crystal; symmetry; system; method; result
SrLaCu2P2; P-3m1; -; PBEsol; "elastic constant C33 132.7 GPa; elastic constant C44 52.35 GPa; Drude plasma energy (mean over directions) 2.499 eV; Drude plasma energy (in the basal plane) 3.011 eV; Drude plasma energy (along c) 0.781 eV; resistivity times mean free path, ρλ (mean over directions) 27.75 10⁻¹⁶ Ω m²"
Hf2Ni2Ag; P4/mbm; -; r2SCAN; "plasma frequency 3.82 eV; rms Fermi velocity 3.80 ×10⁵ m/s; resistivity times mean free path 13.6 ×10⁻¹⁶ Ω m²; lowest plasma frequency 3.29 eV; highest plasma frequency 4.70 eV; resistivity times mean free path along best axis 9.85 ×10⁻¹⁶ Ω m²"
Y2ZnO4; C2/m; holes in the valence band; r2SCAN + spin-orbit coupling; "highest power factor over relaxation time (300 K) 6.1 ×10¹⁰ W/(m K² s); highest power factor over relaxation time (600 K) 12 ×10¹⁰ W/(m K² s)"
Ho2NiB4O10; P21/c; -; r2SCAN+U and HSE06; "strongest infrared line 1146 cm-1; strongest infrared line's intensity 4163 km/mol; total infrared intensity 15471 km/mol; highest polar longitudinal frequency 1327 cm-1"
Gd5Y3O12; I212121; -; r2SCAN; "bulk over shear modulus 2.35; longitudinal sound speed 5.80 km/s; transverse sound speed 3.02 km/s; mean sound speed 3.38 km/s; Debye temperature 404 K; minimum lattice thermal conductivity 1.1 W/(m K)"
Hf2ZrSnS7Te; Cm; 1 + 1 superlattice; rev-vdW-DF2; formation energy -1.30 eV per atom
C6H5ClIN; P212121; -; r2SCAN+rVV10; hole mass (along a) 1.9 m_e
Ca2Zn3CdSe4Te2; P1; -; HSE06; calculated smallest direct gap 2.158 eV